## Ca15SrGe16N32 in I-4, #82
r²SCANh results
volume of the unit cell: 1682 Å³
number of formula units Z: 2

## VRb2OCl4 in P4mm, #99
r²SCAN+U results
volume of the unit cell (Z = 1): 227.0 Å³

## Ti2SrBaO6 in P4mm, #99
r2SCAN results
volume of the unit cell (10 atoms): 124.4 Å³
volume per atom: 12.44 Å³

## Bi2NbCaO8 in Cmmm, #65
r2SCAN results
volume of the unit cell: 332.4 Å³
number of atoms in the cell: 24
volume per atom: 13.85 Å³

## Mo2CaO4 in I41/amd, #141
r²SCAN+U results
volume of the unit cell (28 atoms): 381.9 Å³

## Ti2Ni3MnO8 in R-3m, #166
rigid-ion Morse (force field) results
volume of the unit cell (hexagonal axes): 455.6 Å³
number of formula units Z: 3

## Ba2AuBi in Fm-3m
r²SCAN+SOC results
volume of the unit cell: 579.6 Å³
number of formula units Z: 4

## TmZnIn in P63/mmc
PBEsol results
volume of the unit cell (6 atoms): 131.2 Å³
volume per atom: 21.87 Å³

## beta′-RuTa
r2SCAN results
volume of the unit cell: 31.57 Å³
number of formula units Z: 1
volume per atom: 15.79 Å³

## TaOCl3 in P42/mnm, #136
r²SCAN+rVV10 results
volume of the unit cell: 451.2 Å³
number of formula units Z: 4
volume per atom: 22.56 Å³

## In8Pt3PdZr4 in I4/mmm, #139
r2SCAN results
volume of the unit cell (32 atoms): 632.7 Å³

## Pd3MnN in Pm-3m, #221
r2SCAN results
volume of the unit cell (Z = 1): 70.05 Å³
volume per atom: 14.01 Å³

## PdCsPS4 in I4/mcm, #140
PBE results
volume of the unit cell: 969.1 Å³
number of atoms in the cell: 28
volume per atom: 34.61 Å³

## PbSi7C8 in P3m1, #156
GFN1-xTB (tight binding) results
volume of the unit cell: 191.0 Å³
number of atoms in the cell: 16

## TcAg2F6 in P-3m1, #164
r2SCAN results
volume of the unit cell: 115.0 Å³
number of formula units Z: 1
volume per atom: 12.78 Å³

## FeVP2O8F2 in P-1, #2
r²SCAN+U results
volume of the unit cell (Z = 1): 166.9 Å³

## W5Co in Cmmm
EAM (force field) results
volume of the unit cell: 185.1 Å³
number of atoms in the cell: 12
volume per atom: 15.42 Å³

## B27 TiSi
PET-OMAD-S (machine-learned potential) results
volume of the unit cell: 116.0 Å³
number of atoms in the cell: 8

## Ti2ZrSr3O9 in P4/mmm, #123
CHGNet 0.3.0 (machine-learned potential) results
volume of the unit cell: 197.5 Å³
number of formula units Z: 1
volume per atom: 13.17 Å³

## MoWCSi in P3m1, #156
PBEsol results
volume of the unit cell (Z = 1): 49.39 Å³
volume per atom: 12.35 Å³

## MnNaAs in P4/nmm, #129
r²SCAN+rVV10 results
volume of the unit cell: 121.0 Å³
number of atoms in the cell: 6

## NpCl3 in P63/m, #176
PBEsol results
volume of the unit cell (Z = 2): 193.9 Å³

## EuGeN2 in P3m1, #156
PBEsol results
volume of the unit cell: 61.43 Å³
number of atoms in the cell: 4

## ZnMg5O6 in P-6m2, #187
r2SCAN results
volume of the unit cell (Z = 1): 132.1 Å³

## AuMoTi2 in Fm-3m, #225
r2SCAN results
volume of the unit cell (16 atoms): 255.9 Å³
volume per atom: 16.00 Å³

## Y3B in P6322, #182
r2SCAN results
volume of the unit cell: 218.3 Å³
number of atoms in the cell: 8

## CoRuWSi3 in Pmm2, #25
r2SCAN results
volume of the unit cell: 87.58 Å³
number of formula units Z: 1

## ZrHfS2Se2 in P-3m1, #164
PBE+D3(BJ) results
volume of the unit cell: 137.5 Å³
number of atoms in the cell: 6

## Al8Cu4Y in I4/mmm, #139
r2SCAN results
volume of the unit cell (Z = 2): 389.0 Å³

## Co4WNb5 in P4/mmm, #123
PET-OMat-S (machine-learned potential) results
remark: doubtful: it relaxed to a cell whose proportions differ from the given one's by over 8%
volume of the unit cell: 152.9 Å³
number of formula units Z: 1

## Cr6B2Sn5 in Amm2, #38
PBE results
volume of the unit cell: 422.2 Å³
number of atoms in the cell: 26

## NiV2 in I4/mcm, #140
r2SCAN results
volume of the unit cell: 151.1 Å³
number of atoms in the cell: 12